Computed values

## Mg3 N2 (P63/mmc)
SevenNet-0 (machine-learned potential) results
unit cell volume (10 atoms): 128.9 Å³
volume per atom: 12.89 Å³

## TiMo5 (P4/mmm)
GGA-PBE results
unit cell volume (Z = 1): 94.83 Å³
volume per atom: 15.80 Å³

## Ga2 Si1 Sn1 Sr3 (Imm2)
r2SCAN+rVV10+SOC results
unit cell volume (14 atoms): 399.7 Å³

## Ag6 Ge2 S9 Si1 (Cc)
r2SCAN+rVV10 results
conventional cell volume: 1492 Å³
number of formula units Z: 4

## Cu2 Mn1 Te2 (C2/m)
r2SCAN+rVV10 results
unit cell volume: 466.6 Å³
number of atoms in the cell: 20

## Hg2 Te3 Zn1 (C2)
PET-OMAD-S (machine-learned potential) results
cell volume V (12 atoms): 341.9 Å³

## Ga1 Mn1 O8 P2 (C2)
HSE results
cell volume (Z = 2): 342.4 Å³

## Mo1 N8 Ti7 (Fm-3m)
r²SCAN results
unit cell volume: 610.6 Å³
number of atoms in the cell: 64
volume per atom: 9.540 Å³

## Tl3La2CeS6 (C2/m)
r2SCAN+rVV10 results
cell volume (24 atoms): 686.4 Å³

## MgZn3O4 (P3m1)
GGA-PBE results
conventional cell volume: 98.35 Å³
number of formula units Z: 1
volume per atom: 12.29 Å³

## Au1 Cs1 Li2 S2 (C2/m)
GGA-PBE results
unit cell volume (12 atoms): 394.6 Å³
volume per atom: 32.88 Å³

## tetragonal WO3 (P4/nmm)
HSEsol results
unit-cell volume (Z = 2): 108.6 Å³
volume per atom: 13.58 Å³

## ordered In0.25Ga0.75As (Pmm2)
r²SCAN results
unit-cell volume (8 atoms): 192.7 Å³

## ThGa (Pnma)
GGA-PBEsol results
cell volume (Z = 8): 394.9 Å³
volume per atom: 24.68 Å³

## Sc2AlN3 (Cmc21)
r²SCAN results
conventional cell volume: 1577 Å³
number of atoms in the cell: 144
volume per atom: 10.95 Å³

## Pa1 Te3 (P21/m)
vdW-DF3-opt2 results
cell volume V (Z = 2): 252.1 Å³
volume per atom: 31.51 Å³